Simulation summary

At the SevenNet-l3i5+D3(BJ) (machine-learned potential) level, orthorhombic InAlS3 (Cmc2_1) shows an enthalpy of formation of -0.92 eV per atom.
According to MS-B86bl, TiZrWN3 (P-6) has an enthalpy of formation of -0.96 eV per atom.
At the r2SCAN level, triclinic CoAl5(BO3)6 (P-1) shows an enthalpy of formation of -2.78 eV per atom.
According to r2SCAN, hexagonal IrGa2Al (P6_3/mmc) has an enthalpy of formation of -0.42 eV per atom.
At the PBEsol level, trigonal HfTaGaC (P-3m1) shows an enthalpy of formation of -0.70 eV per atom.
At the PBEsol+D3(BJ) level, monoclinic Cu2CdSnS2Se2 (C2) (remark: doubtful: it includes the strain energy of another functional's geometry) shows an enthalpy of formation of -0.37 eV per atom.
At the r2SCAN level, trigonal Sr2GeO3 (P-3) shows an enthalpy of formation of -2.54 eV per atom.
According to r2SCAN, chalcopyrite cadmium germanium phosphide (I-42d) has an enthalpy of formation of -0.17 eV per atom. In the lab, CdGeP2 (I-42d) shows a formation enthalpy of -97.2 kJ/mol, or -0.252 eV/atom.
According to r2SCAN, triclinic CoGe13Si17P (P1) has an enthalpy of formation of 0.04 eV per atom.
At the r2SCAN level, tetragonal TaPd6Cu (P4/mmm) shows an enthalpy of formation of -0.34 eV per atom.
According to PBEsol, orthorhombic LaAl (Cmcm) has an enthalpy of formation of -0.40 eV per atom.
At the r2SCAN level, cubic CaMgNiH4 (P2_13) shows an enthalpy of formation of -0.48 eV per atom.
At the LDA level, SrPt2SnGe (P4/nmm) (remark: doubtful: it includes the strain energy of another functional's geometry) shows an enthalpy of formation of -0.81 eV per atom.
According to r²SCAN+rVV10, Ca(O2)2 (P2/m) has an enthalpy of formation of -1.28 eV per atom.
According to r2SCAN, orthorhombic Zr2Ga3 (Fdd2) has an enthalpy of formation of -0.69 eV per atom.
At the TM level, rhombohedral ScSI (R-3m) (remark: doubtful: it includes the strain energy of another functional's geometry) shows an enthalpy of formation of -1.74 eV per atom.